formula, symmetry, functional, result
La2ScHfPt2, #72, r²SCAN, unscreened plasma energy of free electrons 3.64 eV; least unscreened plasma energy over polarisations 3.24 eV; lowest plasmon 12.16 eV; plasmonic quality −ε1/ε2 at 633 nm 0.05; sunlight absorbed by an opaque piece 46 %; daylight through a 10 nm film 26 %
HfTiFeCo, #216, r²SCAN, unscreened plasma energy of free electrons 4.43 eV; lowest plasmon 15.23 eV; sunlight absorbed by an opaque piece 46 %; daylight through a 10 nm film 19 %; mean interband ε2 from 800 to 2500 nm 17
LaSc4Zn5, #123, r²SCAN, unscreened plasma energy of free electrons 3.54 eV; least unscreened plasma energy over polarisations 2.11 eV; lowest plasmon 12.76 eV; sunlight absorbed by an opaque piece 44 %; daylight through a 10 nm film 25 %; width of hyperbolic range 0.00 eV
IrPdGe2, #31, r²SCAN, unscreened plasma energy of free electrons 3.68 eV; least unscreened plasma energy over polarisations 2.48 eV; lowest plasmon 19.24 eV; sunlight absorbed by an opaque piece 50 %; daylight through a 10 nm film 23 %; width of hyperbolic range 0.14 eV
CaCuIn, #62, r²SCAN, unscreened plasma energy of free electrons 3.68 eV; least unscreened plasma energy over polarisations 3.09 eV; lowest plasmon 11.48 eV; plasmonic quality −ε1/ε2 at 633 nm 0.36; sunlight absorbed by an opaque piece 37 %; daylight through a 10 nm film 24 %
BaLaN4, #5, r²SCAN, unscreened plasma energy of free electrons 4.61 eV; least unscreened plasma energy over polarisations 2.49 eV; lowest plasmon 2.84 eV; width of clear window above plasmon 0.00 eV; plasmonic quality −ε1/ε2 at 633 nm 2.2; sunlight absorbed by an opaque piece 39 %
LaRu2Ga3, #63, r²SCAN, unscreened plasma energy of free electrons 3.44 eV; least unscreened plasma energy over polarisations 3.05 eV; lowest plasmon 15.20 eV; plasmonic quality −ε1/ε2 at 633 nm 0.36; sunlight absorbed by an opaque piece 41 %; daylight through a 10 nm film 34 %
BaAu2Sn2, #139, r²SCAN, unscreened plasma energy of free electrons 5.77 eV; least unscreened plasma energy over polarisations 4.01 eV; lowest plasmon 11.41 eV; plasmonic quality −ε1/ε2 at 633 nm 0.72; sunlight absorbed by an opaque piece 36 %; daylight through a 10 nm film 41 %
Zr4CoRu3, #123, r²SCAN, unscreened plasma energy of free electrons 4.10 eV; least unscreened plasma energy over polarisations 3.41 eV; lowest plasmon 12.83 eV; sunlight absorbed by an opaque piece 46 %; daylight through a 10 nm film 22 %; width of hyperbolic range 0.00 eV
Ti8PdZn3, #123, r²SCAN, unscreened plasma energy of free electrons 3.34 eV; least unscreened plasma energy over polarisations 2.12 eV; lowest plasmon 15.30 eV; plasmonic quality −ε1/ε2 at 633 nm 0.03; sunlight absorbed by an opaque piece 42 %; daylight through a 10 nm film 19 %
CeRu2Ge2, #139, r²SCAN, unscreened plasma energy of free electrons 3.32 eV; least unscreened plasma energy over polarisations 2.51 eV; lowest plasmon 15.38 eV; sunlight absorbed by an opaque piece 48 %; daylight through a 10 nm film 25 %; width of hyperbolic range 0.00 eV
MgPd2In3, #63, r²SCAN, unscreened plasma energy of free electrons 4.37 eV; least unscreened plasma energy over polarisations 2.59 eV; lowest plasmon 11.79 eV; plasmonic quality −ε1/ε2 at 633 nm 0.56; sunlight absorbed by an opaque piece 32 %; daylight through a 10 nm film 22 %
Hf3In5, #65, r²SCAN, unscreened plasma energy of free electrons 4.23 eV; least unscreened plasma energy over polarisations 3.49 eV; lowest plasmon 13.28 eV; sunlight absorbed by an opaque piece 42 %; daylight through a 10 nm film 18 %; width of hyperbolic range 0.00 eV
HfGeAs, #129, r²SCAN, unscreened plasma energy of free electrons 5.27 eV; least unscreened plasma energy over polarisations 2.68 eV; lowest plasmon 19.06 eV; sunlight absorbed by an opaque piece 47 %; daylight through a 10 nm film 27 %; width of hyperbolic range 0.00 eV
Fe6CoGe, #123, r²SCAN, unscreened plasma energy of free electrons 5.38 eV; least unscreened plasma energy over polarisations 5.25 eV; lowest plasmon 16.80 eV; plasmonic quality −ε1/ε2 at 633 nm 0.14; sunlight absorbed by an opaque piece 37 %; daylight through a 10 nm film 24 %
La6NiIr2Pt, #146, r²SCAN, unscreened plasma energy of free electrons 2.33 eV; lowest plasmon 11.03 eV; sunlight absorbed by an opaque piece 46 %; daylight through a 10 nm film 31 %; width of hyperbolic range 0.00 eV; mean interband ε2 from 800 to 2500 nm 35
TiTa3Cr8, #156, r²SCAN, unscreened plasma energy of free electrons 3.03 eV; lowest plasmon 10.18 eV; sunlight absorbed by an opaque piece 38 %; daylight through a 10 nm film 10 %; width of hyperbolic range 0.00 eV; mean interband ε2 from 800 to 2500 nm 46
BaRuInGa2, #123, r²SCAN, unscreened plasma energy of free electrons 2.92 eV; least unscreened plasma energy over polarisations 2.39 eV; lowest plasmon 12.00 eV; interband onset 0.59 eV; sunlight absorbed by an opaque piece 57 %; daylight through a 10 nm film 26 %
Ca2AlSi2, #71, r²SCAN, unscreened plasma energy of free electrons 3.98 eV; least unscreened plasma energy over polarisations 1.98 eV; lowest plasmon 13.76 eV; sunlight absorbed by an opaque piece 50 %; width of hyperbolic range 0.53 eV
Pt6InBi, P4/mmm, r²SCAN, unscreened plasma energy of free electrons 2.22 eV; least unscreened plasma energy over polarisations 2.12 eV; lowest plasmon 21.71 eV; sunlight absorbed by an opaque piece 40 %; daylight through a 10 nm film 12 %; width of hyperbolic range 0.00 eV
ε-TiH2, I4/mmm, r²SCAN, unscreened plasma energy of free electrons 3.27 eV; least unscreened plasma energy over polarisations 3.20 eV; lowest plasmon 8.46 eV; plasmonic quality −ε1/ε2 at 633 nm 0.17; sunlight absorbed by an opaque piece 43 %; daylight through a 10 nm film 28 %
Pd2TiTe3, #11, r2SCAN+rVV10, unscreened plasma energy of free electrons 2.59 eV; least unscreened plasma energy over polarisations 1.59 eV; lowest plasmon 16.38 eV; sunlight absorbed by an opaque piece 54 %; daylight through a 10 nm film 29 %; width of hyperbolic range 0.00 eV
ScAl5, #65, r²SCAN, unscreened plasma energy of free electrons 5.85 eV; least unscreened plasma energy over polarisations 5.31 eV; lowest plasmon 15.63 eV; plasmonic quality −ε1/ε2 at 633 nm 0.41; sunlight absorbed by an opaque piece 28 %; daylight through a 10 nm film 10 %
La2Pt6As, #12, r²SCAN, unscreened plasma energy of free electrons 3.35 eV; least unscreened plasma energy over polarisations 3.02 eV; lowest plasmon 12.40 eV; plasmonic quality −ε1/ε2 at 633 nm 0.04; sunlight absorbed by an opaque piece 43 %; daylight through a 10 nm film 26 %
ordered RhIn0.75Al0.25, #123, r²SCAN, unscreened plasma energy of free electrons 4.95 eV; least unscreened plasma energy over polarisations 4.66 eV; lowest plasmon 15.16 eV; plasmonic quality −ε1/ε2 at 633 nm 0.03; sunlight absorbed by an opaque piece 44 %; daylight through a 10 nm film 31 %
Sc5SbS4, Immm, r²SCAN, unscreened plasma energy of free electrons 4.71 eV; least unscreened plasma energy over polarisations 3.56 eV; lowest plasmon 18.97 eV; plasmonic quality −ε1/ε2 at 633 nm 0.31; sunlight absorbed by an opaque piece 45 %; daylight through a 10 nm film 63 %
Ba3Ag2Ga2, C2/m, r²SCAN, unscreened plasma energy of free electrons 2.73 eV; least unscreened plasma energy over polarisations 2.06 eV; lowest plasmon 8.88 eV; plasmonic quality −ε1/ε2 at 633 nm 0.19; sunlight absorbed by an opaque piece 48 %; daylight through a 10 nm film 42 %
NbVNi, #74, r²SCAN, unscreened plasma energy of free electrons 3.28 eV; least unscreened plasma energy over polarisations 2.86 eV; lowest plasmon 9.52 eV; plasmonic quality −ε1/ε2 at 633 nm 0.01; sunlight absorbed by an opaque piece 36 %; daylight through a 10 nm film 16 %
BaCu2Si2, #139, r²SCAN, unscreened plasma energy of free electrons 5.38 eV; least unscreened plasma energy over polarisations 5.03 eV; lowest plasmon 13.67 eV; sunlight absorbed by an opaque piece 47 %; daylight through a 10 nm film 41 %; width of hyperbolic range 0.00 eV
Sc4HfCo5, #123, r²SCAN, unscreened plasma energy of free electrons 4.30 eV; least unscreened plasma energy over polarisations 4.14 eV; lowest plasmon 14.03 eV; sunlight absorbed by an opaque piece 50 %; daylight through a 10 nm film 25 %; width of hyperbolic range 0.00 eV
La2Ga3Si2, #12, r²SCAN, unscreened plasma energy of free electrons 3.94 eV; least unscreened plasma energy over polarisations 3.79 eV; lowest plasmon 13.84 eV; plasmonic quality −ε1/ε2 at 633 nm 0.11; sunlight absorbed by an opaque piece 37 %; daylight through a 10 nm film 18 %
La2SnAs, Cmcm, r2SCAN+rVV10, unscreened plasma energy of free electrons 2.16 eV; least unscreened plasma energy over polarisations 1.67 eV; lowest plasmon 12.75 eV; sunlight absorbed by an opaque piece 60 %; daylight through a 10 nm film 35 %; width of hyperbolic range 0.00 eV